Computed values

Calculations on Zr2CuSi in P21/m with r2SCAN yield a volume of the unit cell of 428.2 Å³, a number of atoms in the cell of 24 and a volume per atom of 17.84 Å³. With PET-OMat-S (machine-learned potential), we obtain for FeCoPtNi in Pmmm a volume of the unit cell of 49.57 Å³ and a number of atoms in the cell of 4. With HSE06, we obtain for Ra2AgO3 in Immm a volume of the unit cell (12 atoms) of 233.9 Å³ and a volume per atom of 19.49 Å³. With r2SCAN, we obtain for CoRhPt4Al6 in I4/mmm a volume of the unit cell (24 atoms) of 331.6 Å³ and a volume per atom of 13.82 Å³. Calculations on Hf₂O₉Pb₃Ti in P4/mmm with PBE yield a volume of the unit cell of 206.3 Å³, a number of formula units Z of 1 and a volume per atom of 13.75 Å³. With SCAN+rVV10, we obtain for AsGa₄P₃ in P3m1 a volume of the unit cell of 165.6 Å³ and a number of formula units Z of 1. With PBEsol, we obtain for Al₅CuNiPt₂ in P3m1 a volume of the unit cell of 145.5 Å³ and a number of formula units Z of 1. With mBEEF, we obtain for Ca₂CdO₆Te in Fm-3m a volume of the unit cell of 544.1 Å³, a number of formula units Z of 4 and a volume per atom of 13.60 Å³. With r2SCAN, we obtain for Ru2Ir in I4/mmm a volume of the unit cell of 82.50 Å³ and a number of formula units Z of 2. With HSE06, we obtain for AsPRu₂Y in Fmm2 a volume of the unit cell of 324.9 Å³ and a number of formula units Z of 4. Calculations on As₂K₃Na₆O₁₂Sb in I222 with r2SCAN yield a volume of the unit cell (48 atoms) of 735.7 Å³. With vdW-DF2, we obtain for CoFe₂Ni in I4/mmm a volume of the unit cell (Z = 2) of 96.64 Å³ and a volume per atom of 12.08 Å³. Calculations on Cu₂S₃Si in Imm2 with PET-OMAD-S (machine-learned potential) yield a volume of the unit cell (Z = 2) of 204.8 Å³. With PBEsol, we obtain for LiZnPTe4 in I-4 a volume of the unit cell (Z = 2) of 421.7 Å³ and a volume per atom of 30.12 Å³. Calculations on Pd3Cu in Pm-3m with vdW-DF2 yield a volume of the unit cell of 64.41 Å³, a number of formula units Z of 1 and a volume per atom of 16.10 Å³. Calculations on Be2Si5N8 in P21/m with r2SCAN yield a volume of the unit cell (30 atoms) of 275.4 Å³. Calculations on orthorhombic potassium cyanide in Pmmn with r²SCAN+D3(BJ)-ATM yield a volume of the unit cell of 132.7 Å³ and a number of formula units Z of 2. Calculations on As₂CdHfO₈ in I-4m2 with PBEsol yield a volume of the unit cell (Z = 2) of 292.0 Å³. With HSE06, we obtain for SiSn in Amm2 a volume of the unit cell (16 atoms) of 432.9 Å³ and a volume per atom of 27.06 Å³. Calculations on MgSSe₂Zn₂ in I-4m2 with r2SCAN yield a volume of the unit cell of 272.7 Å³ and a number of atoms in the cell of 12. With r²SCAN+rVV10, we obtain for Br₆CdPb₂ in P-31m a volume of the unit cell (Z = 1) of 300.7 Å³. Calculations on Sn5C7Si4 in P3m1 with PBEsol yield a volume of the unit cell of 234.4 Å³ and a number of formula units Z of 1. Calculations on MoN₂Ru₂Zr in P4mm with LDA yield a volume of the unit cell (Z = 1) of 73.76 Å³. With r2SCAN, we obtain for InNTi₂ in R-3m a volume of the unit cell (hexagonal axes) of 172.2 Å³, a number of formula units Z of 3 and a volume per atom of 14.35 Å³.